{"compound": "KAgPuBr6", "space_group": "P-31c, #163", "method": "r²SCAN+rVV10", "volume per atom [Å^3/atom]": 34.4}
{"compound": "Ca3Ta3WN8", "space_group": "R-3m, #166", "method": "r²SCAN", "CIELAB lightness L*": 58, "CIE a*": -8, "b* value": -9, "C*": 12}
{"compound": "Mg2Pd2Si", "space_group": "C2/c, #15", "method": "HSE", "calculated Eg [eV]": 0.00}
{"compound": "HfZrO", "space_group": "P21/c, #14", "system": "(100) facet, outermost layer Hf, subsurface O", "method": "r²SCAN", "γ_surf [J/m^2]": 1.91}
{"compound": "NbSe2Cl2", "space_group": "P-1, #2", "method": "r²SCAN+rVV10", "bulk modulus K [GPa]": 30}
{"compound": "NiTi3Sb2(PO4)6", "space_group": "R3, #146", "method": "r²SCAN+U", "average QTAIM charge of Ni [e]": 1.43, "average QTAIM charge of Ti [e]": 2.29, "average QTAIM charge of Sb [e]": 2.08, "average QTAIM charge of P [e]": 3.89, "average QTAIM charge of O [e]": -1.49}
{"compound": "BeCdSn2As4", "space_group": "I-4", "system": "Sn vacancy, site 2b at 0 0 0.5, in the growth that favours it most", "method": "r²SCAN+rVV10 with HSE06 band edges", "remark": "further charges may be stable", "defect formation energy E^f for a mid-gap Fermi level [eV]": 1.55}
{"compound": "amorphous silicon-selenium (13 at.% Si and 87 at.% Se)", "method": "r²SCAN+rVV10", "remark": "a learned potential made the glass; its conductivities tend to be high", "300 K min. thermal conductivity (Cahill-Pohl) [W/(m K)]": 0.23, "high-temperature minimum thermal conductivity (Cahill model) [W/(m K)]": 0.24, "longitudinal sound velocity [km s⁻¹]": 2.03, "shear-wave velocity VS [km s⁻¹]": 1.08}
{"compound": "GaVO4", "space_group": "Cmcm, #63", "method": "r²SCAN", "pressure dependence ∂νi/∂P of the highest-frequency vibration [cm-1/GPa]": 1.8, "mode Grüneisen parameter of the highest-frequency phonon": 0.20, "minimum mode Grüneisen parameter for frequencies at or above 50 cm-1": -0.1, "K [GPa]": 107}
{"compound": "Sc2In", "space_group": "P63/mmc, #194", "method": "r²SCAN", "ε2^inter(0.5 eV)": 17, "ε2^inter(0.75 eV)": 19, "ε2^inter(1 eV)": 34, "ε2^inter(1.25 eV)": 28, "ε2^inter(1.5 eV)": 24, "ε2^inter(2 eV)": 15}
{"compound": "K2Cu2SSe", "space_group": "Amm2", "method": "r²SCAN+D3(BJ)-ATM", "ΔHf [eV per atom]": -0.84}
{"compound": "Hf2NiAl3", "space_group": "P63/mmc, #194", "method": "r²SCAN", "resistivity–mean free path product along the worst axis [×10⁻¹⁶ Ω m²]": 24.6, "spin polarisation of the current [%]": -7}
{"compound": "Pd3AuSb8", "space_group": "R-3, #148", "method": "r²SCAN", "4d orbital population per Pd atom (occupied states)": 9.2, "occupied Pd 4d band centre relative to EF [eV]": -3.96, "5d orbital population per Au atom (occupied states)": 9.5, "occupied Au 5d band centre relative to EF [eV]": -5.54, "5s orbital population per Sb atom (occupied states)": 1.7, "occupied Sb 5s band centre relative to EF [eV]": -9.41}
{"compound": "TaP", "space_group": "I41md, #109", "method": "SevenNet-l3i5 (machine-learned potential)", "volume per atom [Å^3/atom]": 15.9}
{"compound": "ZrVO4", "space_group": "P2/c, #13", "method": "HSE", "largest absolute integrated magnetization in any V atomic sphere [μ_B]": 0.77}
{"compound": "Eu3TaO6", "space_group": "R-3, #148", "method": "r²SCAN", "net magnetization [μ_B/atom]": 2.00}
{"compound": "CsCl-type LaIn", "method": "r²SCAN", "phonon cut-off frequency ν_max [cm^-1]": 149, "mean vibrational frequency [cm^-1]": 85, "ΘD from the first moment of the phonon DOS [K]": 163, "widest gap in the phonon density of states [cm^-1]": 0, "zero-point vibrational energy [meV/atom]": 15.8, "constant-volume specific heat (Cv, 298 K) [J g⁻¹ K⁻¹]": 0.193}
{"compound": "ZrV3Ru4", "space_group": "Im-3m, #229", "method": "r²SCAN", "net magnetization [μ_B/atom]": 0.33}
{"compound": "Fe2Co3Ni2", "space_group": "C2/m, #12", "system": "(112) facet, outermost layer Fe2Co3Ni2, subsurface Fe2Co3Ni2", "method": "r²SCAN", "outward relaxation of surface Co atoms relative to the slab center [Å]": -0.07, "outward relaxation of surface Fe atoms relative to the slab center [Å]": 0.03, "outward relaxation of surface Ni atoms relative to the slab center [Å]": -0.06}
{"compound": "ordered Zr0.5Ti0.5S2", "space_group": "P2/m, #10", "system": "two-dimensional crystal, 1-layer", "method": "DFT-LDA", "remark": "doubtful: the gap is so narrow that the bands may be inverted", "electron effective mass [m0]": 0.43}
{"compound": "SrCa3Pd4", "space_group": "P4/mmm", "method": "r²SCAN", "nearest-neighbour bond length d(Ca–Pd) [Å]": 3.02, "nearest-neighbour bond length d(Sr–Pd) [Å]": 3.15}
{"compound": "Bi4Te3S3", "space_group": "Cm", "system": "(20-1) surface", "method": "r²SCAN+rVV10", "γ_surf [J/m^2]": 0.43}
{"compound": "ordered GaSb0.125As0.875", "space_group": "F-43m, #216", "method": "r²SCAN", "frequency of the highest polar LO mode [cm^-1]": 278}
{"compound": "Zr6IrCu5", "space_group": "Cmmm", "method": "r²SCAN", "Zr 4d partial density of states at the Fermi level per eV per Zr atom": 1.24, "Ir 5d partial density of states at the Fermi level per eV per Ir atom": 0.22, "Cu 3d partial density of states at the Fermi level per eV per Cu atom": 0.20}